Calculated properties

HSE06 with r2SCAN's spin-orbit shift predicts that MgPSe3 on ZrSeS has a calculated lower sheet's gap of 1.38 eV and a calculated upper sheet's gap of 3.04 eV. HSE06 with r2SCAN's spin-orbit shift predicts that YOBr on HfNI has a calculated lower sheet's gap of 1.37 eV and a calculated upper sheet's gap of 5.89 eV. HSE06 with r2SCAN's spin-orbit shift gives a vertical SnSe2/phosphorene heterostructure of monolayers (remark: unreliable, as it has next to no gap) a calculated lower sheet's gap of 1.55 eV and a calculated upper sheet's gap of 1.45 eV. HSE06 with r2SCAN's spin-orbit shift predicts that a vertical Mo0.5W0.5Se2/HfS2 heterostructure of monolayers has a calculated lower sheet's gap of 2.007 eV and a calculated upper sheet's gap of 1.759 eV. HSE06 with r2SCAN's spin-orbit shift gives a vertical ZrSeS/PtSTe heterostructure of monolayers (remark: unreliable, as it has next to no gap) a calculated lower sheet's gap of 1.23 eV and a calculated upper sheet's gap of 1.38 eV. HSE06 with r2SCAN's spin-orbit shift gives a vertical WSe2/Mo0.75W0.25S2 heterostructure of monolayers a calculated lower sheet's gap of 2.06 eV and a calculated upper sheet's gap of 1.72 eV. HSE06 with r2SCAN's spin-orbit shift gives a vertical Mo0.5W0.5Se2/MoTe2 heterostructure of monolayers a calculated lower sheet's gap of 1.367 eV and a calculated upper sheet's gap of 1.759 eV. HSE06 with r2SCAN's spin-orbit shift gives PtTeS on WSTe (remark: unreliable, as it has next to no gap) a calculated lower sheet's gap of 1.649 eV and a calculated upper sheet's gap of 1.230 eV. HSE06 with r2SCAN's spin-orbit shift predicts that a vertical TeO2/HfS2 heterostructure of monolayers has a calculated lower sheet's gap of 2.01 eV and a calculated upper sheet's gap of 3.67 eV. HSE06 with r2SCAN's spin-orbit shift predicts that HfSSe on PtS2 has a calculated lower sheet's gap of 2.62 eV and a calculated upper sheet's gap of 1.41 eV. HSE06 with r2SCAN's spin-orbit shift predicts that a vertical LaOCl/antimonene heterostructure of monolayers has a calculated lower sheet's gap of 1.47 eV and a calculated upper sheet's gap of 5.90 eV. HSE06 with r2SCAN's spin-orbit shift gives a vertical Mo0.25W0.75S2/ZrSSe heterostructure of monolayers a calculated lower sheet's gap of 1.376 eV and a calculated upper sheet's gap of 2.048 eV.